DFT results

| crystal | space group | system | method | result |
|---|---|---|---|---|
| Rh2CoNiAl4 | P4mm | - | PBEsol+DMFT | largest lasting magnetic moment of any d shell in the paramagnetic regime 0.305 μ_B; max. instantaneous d moment 1.352 μ_B; quasiparticle mass enhancement factor m*/mb 1.374 |
| Fe4CoAl2 | R-3m | lattice parameters set to Fe4CoGa2 values | PBEsol+DMFT | largest lasting magnetic moment of any d shell in the paramagnetic regime 1.888 μ_B; max. instantaneous d moment 2.372 μ_B |
| Mo2RhS2Se4 | P3m1 | - | PBEsol+DMFT | largest lasting magnetic moment of any d shell in the paramagnetic regime 0.118 μ_B; max. instantaneous d moment 1.774 μ_B; quasiparticle mass enhancement factor m*/mb 1.115 |
| L12 titanium trialuminide | - | - | PBEsol+DMFT | largest lasting magnetic moment of any d shell in the paramagnetic regime 0.177 μ_B; max. instantaneous d moment 1.656 μ_B |
| VTaC | P21/m | - | PBEsol+DMFT | largest lasting magnetic moment of any d shell in the paramagnetic regime 0.133 μ_B; max. instantaneous d moment 1.779 μ_B; quasiparticle mass enhancement factor m*/mb 1.156 |
| HfMoSi | Pnma | - | PBEsol+DMFT | largest lasting magnetic moment of any d shell in the paramagnetic regime 0.067 μ_B; max. instantaneous d moment 1.725 μ_B |
| Ta2MoVC4 | Pmm2 | - | PBEsol+DMFT | largest lasting magnetic moment of any d shell in the paramagnetic regime 0.313 μ_B; max. instantaneous d moment 1.763 μ_B; quasiparticle mass enhancement factor m*/mb 1.123 |
| TiAl3N4 | Pm-3m | - | PBEsol+DMFT | largest lasting magnetic moment of any d shell in the paramagnetic regime 0.185 μ_B; max. instantaneous d moment 1.446 μ_B; quasiparticle mass enhancement factor m*/mb 1.336 |